With SevenNet-0 (machine-learned potential), we obtain for cubic ZnMg3O4 (space group Pm-3m) a volume of the unit cell of 78.30 Å³ and a number of formula units Z of 1.

Calculations on orthorhombic SiC (space group Pmma) with PET-OMAD-S (machine-learned potential) (remark: doubtful: it relaxed to a cell whose proportions differ from the given one's by over 8%) yield a cell volume V (4 atoms) of 42.23 Å³ and a volume per atom of 10.56 Å³.